First-principles data

crystal & symmetry & theory & result \\
\hline
BeZn2SeTe2 & P63mc & DFT-HSE06 & unit cell volume (Z = 2) 297.5 Å³; volume per atom 24.80 Å³ \\
Sn2CoZnS4 & P4/mmm & DFT-PBEsol & unit cell volume 185.9 Å³; number of formula units Z 1; volume per atom 23.24 Å³ \\
In2Ga3N5 & Imm2 & GFN1-xTB (tight binding) & unit cell volume 288.8 Å³; number of formula units Z 2 \\
CdIn2HfO6 & P-6m2 & DFT-r2SCAN & unit cell volume (10 atoms) 138.1 Å³ \\
Cr3Ru2CdGe & P4/nmm & DFT-r2SCAN & unit cell volume 207.8 Å³; number of atoms in the cell 14 \\
Ta2BN & Cmcm & DFT-r2SCAN & unit cell volume (16 atoms) 174.4 Å³ \\
V2TiS5Te & P3m1 & rVV10 & unit cell volume (Z = 1) 178.4 Å³ \\
LiBi & P63/mmc & SevenNet-l3i5 (machine-learned potential) & unit cell volume (4 atoms) 90.12 Å³ \\
V2AlB2 & P-6m2 & DFT-PBE & unit cell volume 54.15 Å³; number of formula units Z 1 \\
Cs2MgGeS4 & P42/nnm & HSE06+D3 & unit cell volume 415.8 Å³; number of formula units Z 2 \\
TiNbCAs & P-6m2 & optB88-vdW & unit cell volume 112.2 Å³; number of atoms in the cell 8 \\
CTiO4 & Cmmm & MACE-MPA-0 (machine-learned potential) & unit cell volume 102.9 Å³; number of atoms in the cell 12 \\
MgCu2 & Fd-3m & DFT-PBEsol & unit cell volume (Z = 8) 333.4 Å³ \\
zinc monoxide (ZnO) & P4/nmm & PBE+D3(BJ) & unit cell volume (Z = 2) 53.66 Å³ \\
Ag6SbO6 & P-31c & DFT-r2SCAN & unit cell volume 368.4 Å³; number of atoms in the cell 26 \\
LaBiAl2O6 & I-42m & DFT-PBE & unit cell volume 221.6 Å³; number of formula units Z 2; volume per atom 11.08 Å³ \\
IrSbTe & P213 & DFT-PBEsol & unit cell volume 262.5 Å³; number of atoms in the cell 12; volume per atom 21.87 Å³ \\
NbPdGe & Pnma & DFT-r2SCAN & unit cell volume (12 atoms) 190.3 Å³ \\
GST-124 (GeSb2Te4) & R-3m & DFT-PBEsol & unit cell volume (hexagonal axes) 606.1 Å³; number of formula units Z 3; volume per atom 28.86 Å³ \\
Cu2HfIn & P63/mmc & DFT-r2SCAN & unit cell volume 130.7 Å³; number of atoms in the cell 8 \\
CsAuS3 & C2/c & DFT-r2SCAN & unit cell volume 602.0 Å³; number of atoms in the cell 20 \\
Ba2CoSbO6 & C2/m & r²SCAN+U & unit cell volume (Z = 4) 553.2 Å³ \\
BaZnSn & C2/m & PET-OMat-S (machine-learned potential) & unit cell volume (Z = 4) 360.2 Å³; volume per atom 30.02 Å³ \\
CuInCr4Se8 & F-43m & DFT-r2SCAN & unit cell volume 1203 Å³; number of atoms in the cell 56 \\
LuZnPO & R-3m & DFT-PBEsol & unit cell volume (hexagonal axes, 24 atoms) 369.8 Å³; volume per atom 15.41 Å³ \\
Fr2SnCl4 & I4/mmm & DFT-HSE06 & unit cell volume (14 atoms) 559.5 Å³ \\
ScGaTa2O8 & Cm & MACE-MPA-0 (machine-learned potential) & unit cell volume (Z = 2) 323.8 Å³ \\
Ruddlesden-Popper Sr2TiO4 & I4/mmm & DFT-r2SCAN & unit cell volume 191.3 Å³; number of atoms in the cell 14 \\
La2NiInO6 & P21/m & r²SCAN+U & unit cell volume 256.4 Å³; number of atoms in the cell 20; volume per atom 12.82 Å³ \\
GaAlAsSb & R3m & DFT-PBEsol & unit cell volume (hexagonal axes, 12 atoms) 311.9 Å³; volume per atom 26.00 Å³ \\
Si5Ge3Sn2 & R3m & DFT (LDA) & unit cell volume (hexagonal axes) 700.8 Å³; number of formula units Z 3 \\
Ba2LaTaO6 & C2/m & DFT-PBE & unit cell volume 331.4 Å³; number of atoms in the cell 20 \\